Computed values

crystal; symmetry; functional; result
orthorhombic Na3NiH5; Cmcm, No. 63; DFT (r2SCAN); "mean Bader basin volume (Na) 9.5 Å³; mean Bader basin volume (Ni) 15.5 Å³; mean Bader basin volume (H) 10.4 Å³"
tetragonal Hf4TiC5; I4/m, No. 87; DFT (r2SCAN); "mean Bader basin volume (Hf) 10.9 Å³; mean Bader basin volume (Ti) 8.5 Å³; mean Bader basin volume (C) 13.7 Å³"
langbeinite-type Cs2Mg2W3O12; -; DFT (r2SCAN); "mean Bader basin volume (Cs) 35.4 Å³; mean Bader basin volume (Mg) 4.7 Å³; mean Bader basin volume (W) 11.5 Å³; mean Bader basin volume (O) 17.4 Å³"
triclinic C7H6ClNO2; P-1, No. 2; r²SCAN+rVV10; "mean Bader basin volume (C) 8.7 Å³; mean Bader basin volume (H) 5.7 Å³; mean Bader basin volume (O) 15.3 Å³; mean Bader basin volume (N) 15.1 Å³; mean Bader basin volume (Cl) 29.3 Å³"
tetragonal Cu3MnSe4; I-42m, No. 121; DFT (r2SCAN); "mean Bader basin volume (Cu) 14.4 Å³; mean Bader basin volume (Mn) 13.8 Å³; mean Bader basin volume (Se) 27.8 Å³"
cubic K2LiAlF6; Fm-3m; DFT (r2SCAN); "mean Bader basin volume (K) 16.4 Å³; mean Bader basin volume (Li) 3.2 Å³; mean Bader basin volume (Al) 3.0 Å³; mean Bader basin volume (F) 13.4 Å³"
beta-Cu3Fe4V6O24; -; r²SCAN+U; "mean Bader basin volume (Cu) 10.6 Å³; mean Bader basin volume (Fe) 7.6 Å³; mean Bader basin volume (V) 7.5 Å³; mean Bader basin volume (O) 14.5 Å³"
triclinic C14H13N3; P-1, No. 2; r²SCAN+rVV10; "mean Bader basin volume (C) 10.0 Å³; mean Bader basin volume (H) 6.5 Å³; mean Bader basin volume (N) 16.4 Å³"
YPTeS3; P-1; r²SCAN+rVV10; "mean Bader basin volume (Y) 14.9 Å³; mean Bader basin volume (P) 12.9 Å³; mean Bader basin volume (Te) 42.8 Å³; mean Bader basin volume (S) 29.2 Å³"
monoclinic C10H15N3O5; P2_1, No. 4; r²SCAN+rVV10; "mean Bader basin volume (C) 7.0 Å³; mean Bader basin volume (H) 4.9 Å³; mean Bader basin volume (O) 15.6 Å³; mean Bader basin volume (N) 14.4 Å³"
orthorhombic YSc3Rh; Pmmn, No. 59; DFT (r2SCAN); "mean Bader basin volume (Y) 21.3 Å³; mean Bader basin volume (Sc) 19.3 Å³; mean Bader basin volume (Rh) 38.1 Å³"
monoclinic BaSb2F8; C2/m, No. 12; r²SCAN+rVV10; "mean Bader basin volume (Ba) 25.3 Å³; mean Bader basin volume (Sb) 16.8 Å³; mean Bader basin volume (F) 13.8 Å³"